Computed values

Task: estimate the r²SCAN result for Zr<sub>2</sub>HfN<sub>4</sub> in I-42d (carriers: holes, per-atom: 0.1).
Answer: superconducting T<sub>c</sub> at 0.1 holes/atom (r2SCAN) 5.3 K, anisotropic T<sub>c</sub> at a doping of 0.1 holes per atom (r2SCAN) 5.2 K, EPC constant λ at a p-type doping level of 0.1 holes/atom (r2SCAN) 0.55 and r2SCAN ω<sub>ln</sub> for hole doping of 0.1 per atom 31.7 meV